## hexagonal Zr2NiAl3 (P63/mmc, No. 194)
r²SCAN results
shear modulus: 89.5 GPa
Young's modulus: 218 GPa
Poisson ratio: 0.22
density: 5.38 g/cm³
hydrostatic bulk modulus: 130 GPa
universal anisotropy index: 0.01

## tetragonal barium cuprate (BaCuO2) (I41/amd, No. 141)
r²SCAN+U results
shear modulus: 34 GPa
Young's modulus: 92 GPa

## tetragonal Pr9Ga4 (I4/m, No. 87)
r²SCAN results
shear modulus: 21.6 GPa
Young's modulus: 55.7 GPa
Poisson ratio: 0.29
density: 6.60 g/cm³
hydrostatic bulk modulus: 44.3 GPa
universal anisotropy index: 0.56

## orthorhombic Zr3Rh (Cmcm, No. 63)
r²SCAN results
shear modulus: 32.8 GPa
Young's modulus: 89.4 GPa
Poisson ratio: 0.37
density: 7.49 g/cm³
hydrostatic bulk modulus: 110 GPa
universal anisotropy index: 0.61
expt.: Zr3Rh (amorphous): density 7.5 g/cm³ (melt-spun metallic glass, nominal composition)